Computed values

MACE-MPA-0+D3(BJ) (machine-learned potential) run on Li2BeGeSe4 (I-4) finished: unit-cell volume (16 atoms) = 334.7 Å³
PBE run on Ta6CN2 (P312) finished: unit-cell volume = 122.2 Å³, number of atoms in the cell = 9, volume per atom = 13.58 Å³
r²SCAN run on Sc3NiC4 (Immm) finished: unit-cell volume (16 atoms) = 177.6 Å³, volume per atom = 11.10 Å³
vdW-DF-cx run on eta′-Cu6Sn5 finished: unit-cell volume (44 atoms) = 774.4 Å³, volume per atom = 17.60 Å³
r²SCAN run on ReCo2Ni2 (C2/m) finished: unit-cell volume (Z = 2) = 113.0 Å³
PBE run on TiIrAl (Pnma) finished: unit-cell volume = 190.1 Å³, number of formula units Z = 4
PBE run on Ru2Nb3N5 (R-3m) finished: unit-cell volume (hexagonal axes, 30 atoms) = 313.3 Å³
N12 run on MgAl2B2O7 (R32) finished: unit-cell volume (hexagonal axes) = 416.0 Å³, number of atoms in the cell = 36
AM05 run on TiRh3 (Pm-3m) finished: unit-cell volume (4 atoms) = 54.58 Å³
EAM (force field) run on PtAu2 (Cmcm) finished: unit-cell volume = 195.1 Å³, number of atoms in the cell = 12, volume per atom = 16.26 Å³
r²SCAN+rVV10 run on P (Pa-3) finished: unit-cell volume (8 atoms) = 277.6 Å³, volume per atom = 34.70 Å³
PBE run on SrPd2Sb2 (P4/nmm) finished: unit-cell volume (10 atoms) = 240.3 Å³, volume per atom = 24.03 Å³
HSE06 run on Sn4SSe2Te (Cmmm) finished: unit-cell volume (16 atoms) = 442.2 Å³
r²SCAN+rVV10 run on YAgP2S6 (P-31c) finished: unit-cell volume = 448.8 Å³, number of atoms in the cell = 20
HSE06 run on Ga2Se5 (C2) finished: unit-cell volume (Z = 2) = 418.6 Å³
PBEsol run on CuAgPbTe3 (P1) finished: unit-cell volume = 186.5 Å³, number of atoms in the cell = 6, volume per atom = 31.09 Å³
r²SCAN run on Ni3Cu3Te (P63/mmc) finished: unit-cell volume = 180.3 Å³, number of atoms in the cell = 14
r²SCAN+D3(BJ)-ATM+SOC run on CsKRb2Mg4As4 (I4mm) finished: unit-cell volume = 679.3 Å³, number of atoms in the cell = 24, volume per atom = 28.30 Å³
r²SCAN+SOC run on MgGa (Pm-3m) finished: unit-cell volume = 37.33 Å³, number of atoms in the cell = 2
GFN1-xTB (tight binding) run on Pb3CdTe4 (P4/mmm) finished: unit-cell volume = 238.9 Å³, number of atoms in the cell = 8
r²SCAN run on Sr2ZnO2(SeO4) (P21/c) finished: unit-cell volume (Z = 4) = 616.4 Å³, volume per atom = 15.41 Å³
SCAN run on L12 AuCu3 (Pm-3m) finished: unit-cell volume = 50.89 Å³, number of atoms in the cell = 4
PBEsol run on NaTl-type LiZn (Fd-3m) finished: unit-cell volume (Z = 8) = 222.5 Å³
LDA run on Sc2InGa2N5 (R-3m) finished: unit-cell volume (hexagonal axes, 30 atoms) = 314.4 Å³
PBEsol run on Lu4SiGe3S4 (I-42m) finished: unit-cell volume = 452.0 Å³, number of formula units Z = 2, volume per atom = 18.83 Å³
PET-OMAD-S (machine-learned potential) run on Pd3Ni3Ag2AuSn6 (R3) finished: unit-cell volume (hexagonal axes) = 796.3 Å³, number of atoms in the cell = 45
r²SCAN+SOC run on Al2Tl2SSe3 (P3m1) finished: unit-cell volume = 184.2 Å³, number of atoms in the cell = 8
PBE run on CsY2Te3 (P-3m1) finished: unit-cell volume = 216.1 Å³, number of formula units Z = 1, volume per atom = 36.01 Å³
r²SCAN run on MnCoSn (Cmcm) finished: unit-cell volume = 371.8 Å³, number of atoms in the cell = 24
r²SCAN run on CaNiIrP2 (I-4m2) finished: unit-cell volume = 150.6 Å³, number of formula units Z = 2
r²SCAN+rVV10 run on D022 VNi3 (I4/mmm) finished: unit-cell volume (8 atoms) = 86.06 Å³, volume per atom = 10.76 Å³
r²SCAN run on Cd3IBr5 (Pmn21) finished: unit-cell volume = 572.2 Å³, number of formula units Z = 2, volume per atom = 31.79 Å³